Simulation summary

* Cd2Hg2ZnSe5 [No. 8], -1.5% biaxial strain in the (001) plane: DFT (r2SCAN) largest Cd–ligand distance in the first coordination shell 2.652 Å, strain perpendicular to the (001) plane 1.838 %
* K3CdCl5 [No. 140]: r2SCAN+rVV10 mh* (ab plane) 5.6 m_e, mh* along c 17 m_e
* PbCd2Br6 [No. 12]: r2SCAN+rVV10 VBM-referenced center of mass of the occupied Br 4p partial DOS -1.90 eV
* Ca2PtSnO6 [P21/c]: hybrid DFT (HSE06) computed direct band gap 2.76 eV, computed Eg (with SOC) 2.70 eV, computed smallest direct gap including spin–orbit coupling (SOC) 2.70 eV
* HfMoSi [No. 62]: DFT (r2SCAN) (remark: without LO-TO splitting) highest-frequency Γ mode without LO–TO splitting 417 1/cm
* LaAg6Zn6 [No. 71]: DFT (r2SCAN) electric field gradient (EFG) Vzz at lanthanum nuclei 3.53 ×10²¹ V/m², electric field gradient asymmetry η at the lanthanum nucleus 0.60, magnitude of the La quadrupole coupling constant 17.6 MHz, highest La NQR frequency 3.63 MHz
* Na4CdU3N8 [R-3m], U vacancy, in equilibrium with the phases into which the crystal would decompose: r2SCAN with HSE06 band edges formation energy in the +2 charge state with the Fermi level at the valence band maximum 1.44 eV, formation energy in the 0 charge state with the Fermi level at the valence band maximum 3.52 eV, formation energy in the -2 charge state with the Fermi level at the valence band maximum 6.75 eV, formation energy in the -6 charge state with the Fermi level at the valence band maximum 13.89 eV
* C8H16HgMnN12S8 [No. 82]: r2SCAN+rVV10 D_calc 2.19 g/cm3
* Rh5AuZn6 [No. 71]: DFT (r2SCAN) orbital-resolved DOS at EF for Rh 4d (eV⁻¹ per Rh atom) 0.63, orbital-resolved DOS at EF for Au 5d (eV⁻¹ per Au atom) 0.097, orbital-resolved DOS at EF for Zn 3d (eV⁻¹ per Zn atom) 0.015
* Sr2YNi2AlO7 [No. 46]: r2SCAN+U mean Bader charge on strontium atoms 1.60 e, mean Bader charge on yttrium atoms 2.23 e, mean Bader charge on nickel atoms 1.22 e, mean Bader charge on aluminum atoms 2.55 e, mean Bader charge on oxygen atoms -1.49 e
* Cs2NdP5O15 [No. 9]: DFT (r2SCAN) ion-clamped dielectric constant (r²SCAN) 2.61
* LiGa(NH2)4 [No. 14]: r2SCAN+rVV10 computed energy gap 3.69 eV